Computed values

r2SCAN with HSE06 band edges predicts that Ce replacing Mg in MgGeN2 (magnesium germanium nitride) [Cm] (site at 0.25 0 0.75, multiplicity 2, Wyckoff letter a) (remark: further charges may be stable) has a zero-phonon line for electron capture in charge state +2 of 1.58 eV, a structural relaxation energy after a defect of charge +2 captures an electron of 0.51 eV, a mean phonon energy of the q → q − 1 electron-capture transition with q = +2 of 76 meV, a HR factor S, lower limit (e⁻ capture, charge state +2) of 6.7, a configuration-coordinate crossing-point barrier for electron capture by the +2 charge state of 0.56 eV and a free-to-bound emission peak (radiative electron capture, initial q = +2) of 1.07 eV.

HSE06 hybrid DFT gives Ta replacing Bi in BiSbTe3 [P2/m] (remark: further charges may be stable) a zero-phonon line for hole capture in charge state +1 of 0.40 eV, a Franck–Condon relaxation energy on hole trapping by the +1 charge state of 0.11 eV, a luminescence peak if a centre of charge +1 captures a hole radiatively of 0.29 eV and a photoluminescence linewidth at 300 K for recombination of a valence-band hole with the defect in charge state +1 of 0.18 eV.

r2SCAN+rVV10 with HSE06 band edges gives Si on P's site in Sr3P4 [Fdd2] (site 16b at 0.08 0.5 1.0) a zero-phonon line for hole capture in charge state -1 of 0.86 eV, a Franck–Condon relaxation energy on hole trapping by the -1 charge state of 0.26 eV, a mean phonon energy E_ph for capture of a hole by the -1 charge state of 30 meV, a lower limit on the Huang–Rhys factor for hole capture by a center of charge -1 of 8.6, a classical activation energy for non-radiative capture of a hole by the defect with charge -1 of 0.35 eV and a luminescence peak if a centre of charge -1 captures a hole radiatively of 0.61 eV.

DD-RSH-CAM predicts that Ni on Zr's site in ZrO2 [P42/nmc] has a zero-phonon line for electron capture in charge state -1 of 4.66 eV, a structural relaxation energy after a defect of charge -1 captures an electron of 1.49 eV, a mean phonon energy of the q → q − 1 electron-capture transition with q = -1 of 67 meV, a HR factor S, lower limit (e⁻ capture, charge state -1) of 22.2, a configuration-coordinate crossing-point barrier for electron capture by the -1 charge state of 1.67 eV and a free-to-bound emission peak (radiative electron capture, initial q = -1) of 3.16 eV.

DD-RSH-CAM gives a missing O atom in rutile titanium dioxide (remark: further charges may be stable) a zero-phonon line for hole capture in charge state +1 of 3.28 eV, a Franck–Condon relaxation energy on hole trapping by the +1 charge state of 1.03 eV, a mean phonon energy E_ph for capture of a hole by the +1 charge state of 83 meV, a lower limit on the Huang–Rhys factor for hole capture by a center of charge +1 of 12.4 and a luminescence peak if a centre of charge +1 captures a hole radiatively of 2.25 eV.

r2SCAN with HSE06 band edges predicts that antisite K on the Mg sublattice in perovskite potassium magnesium fluoride [Pm-3m] (remark: further charges may be stable) has a zero-phonon line for electron capture in charge state 0 of 6.52 eV, a structural relaxation energy after a defect of charge 0 captures an electron of 2.90 eV, a mean phonon energy of the q → q − 1 electron-capture transition with q = 0 of 60 meV, a HR factor S, lower limit (e⁻ capture, charge state 0) of 48.7, a configuration-coordinate crossing-point barrier for electron capture by the 0 charge state of 1.13 eV and a free-to-bound emission peak (radiative electron capture, initial q = 0) of 3.62 eV.

HSE06 hybrid DFT gives Mn replacing Zn in ZnInGaO4 (indium gallium zinc oxide) [R3m] a zero-phonon line for hole capture in charge state 0 of 2.10 eV, a Franck–Condon relaxation energy on hole trapping by the 0 charge state of 1.41 eV, a mean phonon energy E_ph for capture of a hole by the 0 charge state of 54 meV, a lower limit on the Huang–Rhys factor for hole capture by a center of charge 0 of 26.0 and a classical activation energy for non-radiative capture of a hole by the defect with charge 0 of 0.09 eV.

r2SCAN with HSE06 band edges gives Mo replacing As in AlAsO4 (aluminum arsenate) [P3121] a zero-phonon line for hole capture in charge state 0 of 4.33 eV, a Franck–Condon relaxation energy on hole trapping by the 0 charge state of 1.38 eV, a mean phonon energy E_ph for capture of a hole by the 0 charge state of 89 meV, a lower limit on the Huang–Rhys factor for hole capture by a center of charge 0 of 15.5, a classical activation energy for non-radiative capture of a hole by the defect with charge 0 of 1.57 eV and a luminescence peak if a centre of charge 0 captures a hole radiatively of 2.95 eV.

r2SCAN+rVV10 with HSE06 band edges gives Nb replacing Sn in chalcopyrite SnMgSb2 a zero-phonon line for hole capture in charge state -1 of 0.70 eV, a Franck–Condon relaxation energy on hole trapping by the -1 charge state of 0.07 eV, a luminescence peak if a centre of charge -1 captures a hole radiatively of 0.63 eV and a photoluminescence linewidth at 300 K for recombination of a valence-band hole with the defect in charge state -1 of 0.14 eV.

r2SCAN+rVV10 with HSE06 band edges gives S vacancy in galena (PbS) [Fm-3m] (remark: further charges may be stable) a zero-phonon line for hole capture in charge state 0 of 0.63 eV and a mean phonon energy E_ph for capture of a hole by the 0 charge state of 12 meV.

r2SCAN with HSE06 band edges predicts that N on O's site in BiScO3 [C2/c] (site 8f at 0.16 0.46 0.37) has a zero-phonon line for electron capture in charge state 0 of 2.50 eV, a structural relaxation energy after a defect of charge 0 captures an electron of 0.83 eV, a mean phonon energy of the q → q − 1 electron-capture transition with q = 0 of 46 meV, a HR factor S, lower limit (e⁻ capture, charge state 0) of 18.0, a configuration-coordinate crossing-point barrier for electron capture by the 0 charge state of 0.84 eV and a free-to-bound emission peak (radiative electron capture, initial q = 0) of 1.67 eV.

r2SCAN with HSE06 band edges predicts that Cl on O's site in La2TiO5 [Pnma] (site 4c at 0.26 0.25 0.38) has a zero-phonon line for hole capture in charge state 0 of 4.09 eV, a Franck–Condon relaxation energy on hole trapping by the 0 charge state of 1.24 eV, a mean phonon energy E_ph for capture of a hole by the 0 charge state of 61 meV, a lower limit on the Huang–Rhys factor for hole capture by a center of charge 0 of 20.2, a classical activation energy for non-radiative capture of a hole by the defect with charge 0 of 1.64 eV and a luminescence peak if a centre of charge 0 captures a hole radiatively of 2.85 eV.

r2SCAN+rVV10 with HSE06 band edges gives Ni replacing Ge in α-germanium monosulfide (remark: further charges may be stable) a zero-phonon line for hole capture in charge state -1 of 0.95 eV, a Franck–Condon relaxation energy on hole trapping by the -1 charge state of 0.24 eV, a mean phonon energy E_ph for capture of a hole by the -1 charge state of 25 meV, a classical activation energy for non-radiative capture of a hole by the defect with charge -1 of 0.52 eV, a luminescence peak if a centre of charge -1 captures a hole radiatively of 0.71 eV and a photoluminescence linewidth at 300 K for recombination of a valence-band hole with the defect in charge state -1 of 0.27 eV.

r2SCAN+rVV10 with HSE06 band edges predicts that vanadium replacing Zn in GaZnAgTe3 [Cm] has a zero-phonon line for electron capture in charge state +1 of 0.78 eV, a structural relaxation energy after a defect of charge +1 captures an electron of 0.21 eV, a mean phonon energy of the q → q − 1 electron-capture transition with q = +1 of 14 meV, a HR factor S, lower limit (e⁻ capture, charge state +1) of 14.7, a configuration-coordinate crossing-point barrier for electron capture by the +1 charge state of 0.40 eV and a free-to-bound emission peak (radiative electron capture, initial q = +1) of 0.57 eV.

r2SCAN+rVV10 with HSE06 band edges predicts that a missing Sn atom in Janus SnSeS has a zero-phonon line for electron capture in charge state +1 of 0.95 eV, a structural relaxation energy after a defect of charge +1 captures an electron of 0.64 eV, a mean phonon energy of the q → q − 1 electron-capture transition with q = +1 of 24 meV, a HR factor S, lower limit (e⁻ capture, charge state +1) of 27.1 and a configuration-coordinate crossing-point barrier for electron capture by the +1 charge state of 0.04 eV.

r2SCAN with HSE06 band edges gives a native Ge interstitial in Ga2GeSe [I-42d] a zero-phonon line for hole capture in charge state +1 of 0.62 eV and a Franck–Condon relaxation energy on hole trapping by the +1 charge state of 0.37 eV.

r2SCAN with HSE06 band edges gives Fe replacing Zn in hexagonal zinc sulfide a zero-phonon line for electron capture in charge state +1 of 2.36 eV, a structural relaxation energy after a defect of charge +1 captures an electron of 0.26 eV, a mean phonon energy of the q → q − 1 electron-capture transition with q = +1 of 33 meV, a HR factor S, lower limit (e⁻ capture, charge state +1) of 7.7, a configuration-coordinate crossing-point barrier for electron capture by the +1 charge state of 4.27 eV and a free-to-bound emission peak (radiative electron capture, initial q = +1) of 2.10 eV.

r2SCAN+rVV10 with HSE06 band edges gives Ga replacing Be in alpha-beryllium iodide [Ibam] a zero-phonon line for electron capture in charge state 0 of 2.45 eV, a structural relaxation energy after a defect of charge 0 captures an electron of 1.11 eV, a free-to-bound emission peak (radiative electron capture, initial q = 0) of 1.34 eV and an emission linewidth at 300 K for electron capture by the 0 charge state of 0.57 eV.

r2SCAN+rVV10 with HSE06 band edges predicts that Cs on Pr's site in Cs3Pr2PmS6 [C2/m] (remark: further charges may be stable) has a zero-phonon line for electron capture in charge state -1 of 1.90 eV, a structural relaxation energy after a defect of charge -1 captures an electron of 0.52 eV, a mean phonon energy of the q → q − 1 electron-capture transition with q = -1 of 20 meV, a HR factor S, lower limit (e⁻ capture, charge state -1) of 26.8, a configuration-coordinate crossing-point barrier for electron capture by the -1 charge state of 0.90 eV and a free-to-bound emission peak (radiative electron capture, initial q = -1) of 1.38 eV.

r2SCAN with HSE06 band edges gives O vacancy in MgNb2O6 [Pbcn] (site 8d at 0.08 0.12 0.59) (remark: further charges may be stable) a zero-phonon line for hole capture in charge state +1 of 3.57 eV, a Franck–Condon relaxation energy on hole trapping by the +1 charge state of 0.98 eV, a mean phonon energy E_ph for capture of a hole by the +1 charge state of 77 meV, a lower limit on the Huang–Rhys factor for hole capture by a center of charge +1 of 12.7 and a luminescence peak if a centre of charge +1 captures a hole radiatively of 2.58 eV.

r2SCAN with HSE06 band edges predicts that N replacing O in delta-strontium metasilicate (on the 2i (0.44, 0.69, 0.86) site) has a zero-phonon line for electron capture in charge state 0 of 3.69 eV, a structural relaxation energy after a defect of charge 0 captures an electron of 1.38 eV, a mean phonon energy of the q → q − 1 electron-capture transition with q = 0 of 81 meV, a HR factor S, lower limit (e⁻ capture, charge state 0) of 17.1 and a free-to-bound emission peak (radiative electron capture, initial q = 0) of 2.30 eV.

r2SCAN+rVV10 with HSE06 band edges gives a missing Mg atom in ZnMgTeSe [R3m] (remark: further charges may be stable) a zero-phonon line for electron capture in charge state -1 of 1.62 eV, a structural relaxation energy after a defect of charge -1 captures an electron of 0.47 eV, a mean phonon energy of the q → q − 1 electron-capture transition with q = -1 of 17 meV, a HR factor S, lower limit (e⁻ capture, charge state -1) of 28.4, a configuration-coordinate crossing-point barrier for electron capture by the -1 charge state of 0.70 eV and a free-to-bound emission peak (radiative electron capture, initial q = -1) of 1.15 eV.

r2SCAN with HSE06 band edges predicts that a native O interstitial in minrecordite CaZnC2O6 has a zero-phonon line for electron capture in charge state -1 of 3.41 eV, a structural relaxation energy after a defect of charge -1 captures an electron of 2.10 eV, a mean phonon energy of the q → q − 1 electron-capture transition with q = -1 of 89 meV, a configuration-coordinate crossing-point barrier for electron capture by the -1 charge state of 0.20 eV and an emission linewidth at 300 K for electron capture by the -1 charge state of 1.05 eV.

r2SCAN with HSE06 band edges gives antisite vanadium on the Mg sublattice in VMg2N3 [Cmc21] (remark: further charges may be stable) a zero-phonon line for hole capture in charge state +1 of 1.63 eV, a Franck–Condon relaxation energy on hole trapping by the +1 charge state of 0.50 eV, a mean phonon energy E_ph for capture of a hole by the +1 charge state of 84 meV, a lower limit on the Huang–Rhys factor for hole capture by a center of charge +1 of 5.9, a classical activation energy for non-radiative capture of a hole by the defect with charge +1 of 0.65 eV and a luminescence peak if a centre of charge +1 captures a hole radiatively of 1.14 eV.